{"compound": "antiperovskite SnSr3O", "method": "GGA-PBEsol", "unit cell volume (Z = 1) [Å³]": 132.0}
{"compound": "AgTa3", "space_group": "Pm-3n", "method": "EAM (force field)", "volume of the conventional unit cell (8 atoms) [Å³]": 149.4}
{"compound": "MgTa2O6", "space_group": "P42/mnm", "method": "GGA-PBEsol", "volume of the conventional unit cell (18 atoms) [Å³]": 205.3}
{"compound": "Mn6La2SrGe6", "space_group": "I4/mmm", "method": "r²SCAN", "unit cell volume [Å³]": 597.3, "number of formula units Z": 2}
{"compound": "LiInSe2", "space_group": "R-3m", "method": "PBEsol+D3", "volume of the unit cell (hexagonal axes, 12 atoms) [Å³]": 249.2, "volume per atom [Å³]": 20.76}
{"compound": "IrOF4", "space_group": "I4/m", "method": "r²SCAN", "cell volume V (Z = 2) [Å³]": 160.3}
{"compound": "Hg3STe2", "space_group": "Imm2", "method": "GGA-PBEsol", "cell volume V [Å³]": 376.0, "number of atoms in the cell": 12}
{"compound": "AlAuSr2", "space_group": "R3m", "method": "GGA-PBEsol", "conventional cell volume (hexagonal axes, 12 atoms) [Å³]": 412.0}
{"compound": "SnHgNa2Se3S", "space_group": "P1", "method": "SevenNet-0 (machine-learned potential)", "volume of the conventional unit cell [Å³]": 247.5, "number of atoms in the cell": 8}
{"compound": "ScMn2CrN", "space_group": "P4/mmm", "method": "LDA", "unit cell volume (Z = 2) [Å³]": 109.7, "volume per atom [Å³]": 10.97}
{"compound": "ordered Ge0.8Sn0.2S0.2Se0.8", "space_group": "R3m", "method": "MACE-MPA-0 (machine-learned potential)", "cell volume V (hexagonal axes, 30 atoms) [Å³]": 717.0}
{"compound": "NiPt2Co", "space_group": "Pmmm", "method": "SevenNet-l3i5 (machine-learned potential)", "cell volume V [Å³]": 53.73, "number of atoms in the cell": 4}
{"compound": "Al2Ba2CsH11", "space_group": "I4/mmm", "method": "r²SCAN", "cell volume V (32 atoms) [Å³]": 483.8}
{"compound": "HfZrO4", "space_group": "P-4m2", "method": "rev-vdW-DF2", "unit cell volume (6 atoms) [Å³]": 66.97, "volume per atom [Å³]": 11.16}
{"compound": "CoHfB4", "space_group": "Pbam", "method": "r²SCAN", "cell volume V (Z = 4) [Å³]": 205.2}
{"compound": "Mg2GeSiN4", "space_group": "I-4", "method": "LDA", "unit cell volume [Å³]": 175.0, "number of formula units Z": 2}